Simulation summary

- ordered Mg₀.₂Zn₀.₈Te (space group P3m1, #156): r²SCAN+rVV10 second-order elastic constant C11 78.8 GPa, second-order elastic constant C12 36.3 GPa, second-order elastic constant C13 27.5 GPa, second-order elastic constant C33 97.0 GPa, second-order elastic constant C44 16.4 GPa, second-order elastic constant C14 0.3 GPa
- CrCuCaTe₃ (space group P2₁/m, #11): r²SCAN+rVV10 shifted to the HSE06 gap theoretical absorption onset energy minus bandgap 0.43 eV, optical absorption edge at 10 μm⁻¹ (direct transitions only) 1.45 eV, α at 589 nm (direct transitions only) 30 per μm, ideal PCE at 0.5 μm absorber thickness (direct transitions only) 9.8 %
- Al₂Cu₂NiPtTi₂ (space group P4̄m2, #115), point defect Mn_Ti, 1/8 substitution: r²SCAN average DOS within approximately ±0.4 eV of the Fermi level 0.454 states/eV per atom, spin polarization near the Fermi level 3.45 %, total magnetic moment per cell 3.208 Bohr magnetons, maximum local spin moment 3.945 Bohr magnetons
- Pt₂Ru₃ (space group I4/mmm, #139), neutral point defect V_Pt, Pt-rich environment, 25 atoms per supercell: GGA-PBEsol formation energy 2.46 eV
- MoMgTeO₆ (space group P2₁2₁2, #18), point defect Cr_Mg, Δμ at the growth limit of lowest defect ΔHf: r²SCAN+rVV10 with HSE06 band edges (remark: further charges may be stable) formation energy (EF = Eg/2) 0.06 eV
- LaGd3O4Br4 (space group Amm2): r²SCAN+rVV10 c-axis hole effective mass 2.0 mₑ, hole effective mass along the a axis 2.3 mₑ, b-axis hole mass mh,b 3.1 mₑ
- CoNi5 (space group P-6m2): r²SCAN EFG tensor eigenvalue Vzz for Co 2.73 ×10²¹ V/m², asymmetry parameter of the electric field gradient at Co 0.00, magnitude of the Co quadrupole coupling constant 27.7 MHz, highest zero-field quadrupole resonance frequency of the Co nuclei 5.94 MHz
- GaCuNi (space group Cm, #8): r²SCAN second-order elastic constant C44 49.7 GPa, second-order elastic constant C55 43.6 GPa, second-order elastic constant C66 86.4 GPa, second-order elastic constant C15 53.5 GPa, second-order elastic constant C25 -36.9 GPa, second-order elastic constant C35 -16.0 GPa
- MgZnSn2As4 (space group I-4): r²SCAN+rVV10 a-axis thermal pressure coefficient at 300 K 0.91 MPa/K, ∂Pb/∂T at constant strain at 300 K 0.91 MPa/K, compressive thermal stress along c per unit temperature rise in a fixed cell at 300 K 0.90 MPa/K
- Al₇Zn (space group Fm3̄m, #225): r²SCAN unscreened Drude plasma energy 10.15 eV, first (lowest) plasmon energy 15.88 eV, localized surface plasmon resonance quality factor −ε1/ε2 at 633 nm 1.2, fraction of incident sunlight absorbed by an opaque specimen 11 %, daylight transmittance of a 10 nm film 7 %, average interband dielectric loss factor ε″ over the 800–2500 nm band 59
- largely disordered Zn3Nb on amorphous ZrO2: r²SCAN (remark: a learned potential made the glass; this method failed its lab check) Φm,eff 3.874 eV
- NiVBaP₂ (space group I4̄m2, #119): r²SCAN second-order elastic constant C11 156 GPa, second-order elastic constant C12 42.1 GPa, second-order elastic constant C13 51.8 GPa, second-order elastic constant C33 108 GPa, second-order elastic constant C44 39.1 GPa, second-order elastic constant C66 60.1 GPa
- Ag2Au (space group I4/mmm), +3% biaxial strain in the (001) plane: EAM (force field) mean atomic volume 17.1 A^3/atom
- Hf2Ta3Ge4 (space group P21/c), neutral Ge-on-Ta antisite (14-fold site), 36-atom cell: HSEsol average DOS within approximately ±0.4 eV of the Fermi level 0.279 states/eV per atom
- Bi₃In₂Ba₂ (space group C2/m, #12): r²SCAN+rVV10 barycentre of the filled part of the Bi 6s band referenced to the Fermi energy -10.83 eV, number of 6p electrons per bismuth atom in filled states 4.0, barycentre of the filled part of the Bi 6p band referenced to the Fermi energy -2.25 eV
- In₂Ag₂GeO₆ (space group C2/m, #12): r²SCAN second-order elastic constant C11 220 GPa, second-order elastic constant C12 78.4 GPa, second-order elastic constant C13 44.6 GPa, second-order elastic constant C22 213 GPa, second-order elastic constant C23 40.4 GPa, second-order elastic constant C33 215 GPa
- GaCuAuSc (space group F4̄3m, #216), (110) facet, 11.2 Å thick film: GGA-PBEsol theoretical energy gap 0.00 eV
- AgGa2AsSe2 (space group I-4m2), N on Se's site: r²SCAN+rVV10 with HSE06 band edges number of unpaired electrons per defect of charge 0 1, number of unpaired electrons per defect of charge -1 0.00
- InGaAs2 (space group Cm), +1.5% biaxial strain in the (001) plane: r²SCAN (remark: without LO-TO splitting) ω_max(Γ) 247 1/cm
- film of cubic VN(100) on hexagonal PrBr₃(101̄1): r²SCAN+rVV10 (remark: this method failed a lab check: work of separation) work of separation W_sep 0.29 J m-2
- MnBiSr₂S₅ (space group Cmc2₁, #36), calculated at 300 K: r²SCAN grain-interior phonon thermal conductivity parallel to a at 100 nm grain size 1.3 W/m-K, b-axis κph within one 100 nm crystallite 0.45 W/m-K, lattice thermal conductivity along the c axis within a single 100 nm grain 0.53 W/m-K
- Y₃As₂S (space group Immm, #71): r²SCAN CIELAB lightness L* 58, redness (a*) -1, CIELAB b* (+ yellow, − blue) -6, chroma C* 6
- Hf2MoCo3 (space group P63/mmc): r²SCAN with spin–orbit coupling orbital moment μL of Mo with magnetisation parallel to [120] -0.004 Bohr magnetons, orbital moment μL of Co with magnetisation parallel to [120] 0.080 Bohr magnetons
- SnS₂ (space group Fd3̄m, #227): r²SCAN single-axis r.m.s. amplitude of vibration of S at 0 K 5.1 pm, single-axis r.m.s. amplitude of vibration of S at 300 K 9.4 pm, single-axis r.m.s. amplitude of vibration of Sn at 0 K 3.8 pm, single-axis r.m.s. amplitude of vibration of Sn at 300 K 9.3 pm
- C9H10N2 (space group P21): HISS theoretical energy gap 5.40 eV
- ordered MgTe₀.₈S₀.₂ (space group P3m1, #156): r²SCAN+rVV10 bulk modulus divided by modulus of rigidity 3.05, speed of longitudinal sound waves 4.07 km/s, shear sound velocity 1.94 km/s, average elastic wave velocity vm 2.18 km/s, Debye temperature θD 207 K, minimum lattice thermal conductivity κ_min 0.45 W/m-K
- FeCaGe₂O₆ (space group C2/c, #15): r²SCAN+U ΔEf -2.21 eV per atom
- CdBaO₂ (space group Pnma, #62): r²SCAN+rVV10 rigidity modulus 42 GPa, E 111 GPa
- MgIn2S4 (space group Fd-3m), S on In's site: r²SCAN with HSE06 band edges (remark: further charges may be stable) donor level (+1/0) above Ev 1.27 eV, donor level (+1/0) below Ec 1.48 eV, acceptor level (0/-1) above Ev 1.84 eV, acceptor level (0/-1) below Ec 0.91 eV, transition level (-1/-3) above Ev 2.26 eV, transition level (-1/-3) below Ec 0.49 eV
- V3AsTe3 (space group P63/m), at 300 K: r²SCAN frequency ω at which the normalized cumulative κL of 100 nm grains reaches 50% 53 1/cm, frequency ω at which the normalized cumulative κL of 100 nm grains reaches 90% 119 1/cm
- W₂ZnLa₂Ba₂O₁₂ (space group R3̄, #148), calculated at 300 K: r²SCAN κ_lat 2.3 W/m-K, isotopically pure κph 2.3 W/m-K, phonon thermal conductivity κph in grains of size 100 nm 1.8 W/m-K, lattice thermal diffusivity (D_lat) 0.93 mm²/s, constant-volume heat capacity 2.46 MJ/(m³ K), heat-capacity-weighted relative anharmonic linewidth (% of phonon frequency) 4.0
- RuLi₂O₄ (space group P4₁22, #91): HSE06 theoretical energy gap 0.53 eV